DFT results

r2SCAN+rVV10 predicts that SrBiTaO4F2 [Pc] has a magnetic moment per formula unit of 0.00 μB.

r2SCAN+rVV10 predicts that hexagonal YBr₃ [P6₃/m] has a magnetic moment per formula unit of 0.00 μB.

r2SCAN+SOC predicts that BaMoSe3 [P63/mmc] (remark: another spin order may be lower) has a magnetic moment per formula unit of 1.50 μB.

SCAN predicts that LuCo [Pm-3m] (remark: other calculations of this phase find no net moment) has a magnetic moment per formula unit of 0.58 μB.

r2SCAN+rVV10 predicts that cubic Ra₂LuBiO₆ [Fm3̄m] has a magnetic moment per formula unit of 0.00 μB.

DFT (r2SCAN) gives trigonal LiSrRuF₆ [P312] a magnetic moment per formula unit of 1.00 μB.

DFT (r2SCAN) predicts that orthorhombic CaSn(CO₃)₂ [Pbca] has a magnetic moment per formula unit of 0.00 μB.

DFT (r2SCAN) gives hexagonal SmIr₃B₂ [P6/mmm] (remark: 4f moments left out) a magnetic moment per formula unit of 0.00 μB.

DFT (r2SCAN) predicts that Ca7Ir16NbO48 [C2/m] (remark: the magnetic order is undecided) has a magnetic moment per formula unit of 1.00 μB.

DFT-PBEsol predicts that orthorhombic CoPt₂Cu [Pmmm] has a magnetic moment per formula unit of 2.66 μB.

hybrid DFT (HSE06) gives Na7Lu8PtS16 [P1] a magnetic moment per formula unit of 0.00 μB.

DFT (r2SCAN) predicts that orthorhombic CsPd₅As₃ [Cmcm] has a magnetic moment per formula unit of 0.00 μB.